{"compound": "Nb3MgBi6O18", "space_group": "P1", "method": "r²SCAN", "bulk modulus [GPa]": 71}
{"compound": "Ti3Ca2O8", "space_group": "C2/m", "method": "r²SCAN", "bulk modulus [GPa]": 141}
{"compound": "Pt2Sr13", "space_group": "P-1", "method": "r²SCAN", "bulk modulus [GPa]": 14}
{"compound": "Pt8Sn", "space_group": "I4/mmm", "method": "r²SCAN", "bulk modulus [GPa]": 252}
{"compound": "LaScNpO6", "space_group": "P-31c", "method": "r²SCAN", "bulk modulus [GPa]": 124}
{"compound": "Hf3Ti2GeB8", "space_group": "P-6m2", "method": "GGA-PBEsol", "bulk modulus [GPa]": 227}
{"compound": "Li2CdSiO4", "space_group": "Pmn21", "method": "r²SCAN", "bulk modulus [GPa]": 90}
{"compound": "Zn2CaAs2", "space_group": "P-3m1", "method": "r²SCAN", "bulk modulus [GPa]": 65}
{"compound": "TiHf2N3", "space_group": "P63mc", "method": "r²SCAN", "bulk modulus [GPa]": 276}
{"compound": "RhIrV2", "space_group": "Cmmm", "system": "m/n superlattice, m = 1, n = 1", "method": "PET-OMat-S (machine-learned potential)", "bulk modulus [GPa]": 235}
{"compound": "Zr6CuSi2", "space_group": "P-62m", "method": "GGA-PBEsol", "bulk modulus [GPa]": 128}
{"compound": "CdInPSe", "space_group": "R3m", "method": "r2SCAN+rVV10", "bulk modulus [GPa]": 62}
{"compound": "CdGeAsP", "space_group": "I212121", "method": "r²SCAN", "bulk modulus [GPa]": 67}
{"compound": "PtBaN", "space_group": "P42/mmc", "method": "r²SCAN", "bulk modulus [GPa]": 101}
{"compound": "C20H24F6N6O2Si", "space_group": "P-1", "method": "r2SCAN+rVV10", "bulk modulus [GPa]": 18}
{"compound": "molybdenum(VI) oxide", "space_group": "R3m", "method": "r2SCAN+rVV10", "bulk modulus [GPa]": 123}